Simulation summary

| crystal | space group | functional | cell volume per atom [Å3/atom] |
|---|---|---|---|
| Hf6Rh5Pd | Immm | r²SCAN | 17.4 |
| magnesium germanium arsenide (MgGeAs2) | Pna21 | HSE06 | 24.8 |